According to r2SCAN+rVV10, La6MnSb15 in No. 44 has an unsigned on-site spin magnetic moment (Mn, w/ SOC) of 3.82 μB and a total spin moment M_spin with spin–orbit coupling (SOC) of 3.97 μB per formula unit.

At the r2SCAN meta-GGA level, pyrochlore bismuth ruthenate shows an unsigned on-site spin magnetic moment (Ru, w/ SOC) of 0.91 μB.

According to r2SCAN meta-GGA, VWCr2 in P4/mmm has an unsigned on-site spin magnetic moment (V, w/ SOC) of 1.05 μB, an unsigned on-site spin magnetic moment (W, w/ SOC) of 0.39 μB, an unsigned on-site spin magnetic moment (Cr, w/ SOC) of 1.14 μB and a total spin moment M_spin with spin–orbit coupling (SOC) of 0.67 μB per formula unit.

At the r2SCAN+rVV10 level, TlCdNpCl6 in No. 163 shows an unsigned on-site spin magnetic moment (Np, w/ SOC) of 3.56 μB and a total spin moment M_spin with spin–orbit coupling (SOC) of 3.88 μB per formula unit.

According to r2SCAN+rVV10, Fr4AmO4 in No. 12 has an unsigned on-site spin magnetic moment (Am, w/ SOC) of 4.40 μB and a total spin moment M_spin with spin–orbit coupling (SOC) of 4.84 μB per formula unit.

According to r2SCAN+rVV10, Ba2FeTe3 in No. 62 has an unsigned on-site spin magnetic moment (Fe, w/ SOC) of 3.32 μB.

At the r2SCAN meta-GGA level, Th2AmO6 in No. 164 shows an unsigned on-site spin magnetic moment (Am, w/ SOC) of 4.47 μB.

At the r2SCAN meta-GGA level, zircon-type ytterbium arsenate shows an unsigned on-site spin magnetic moment (Yb, w/ SOC) of 0.88 μB.

According to r2SCAN meta-GGA, PuIr4B4 in No. 86 has an unsigned on-site spin magnetic moment (Pu, w/ SOC) of 4.56 μB.

According to r2SCAN+rVV10, CuPtCl4 in No. 15 has an unsigned on-site spin magnetic moment (Cu, w/ SOC) of 0.53 μB.

According to r2SCAN+U, SrCoPuO5 in No. 15 has an unsigned on-site spin magnetic moment (Co, w/ SOC) of 2.41 μB, an unsigned on-site spin magnetic moment (Pu, w/ SOC) of 2.01 μB and a total spin moment M_spin with spin–orbit coupling (SOC) of 4.87 μB per formula unit.

According to r2SCAN+U+rVV10, NiSbO2I in No. 11 has an unsigned on-site spin magnetic moment (Ni, w/ SOC) of 1.61 μB.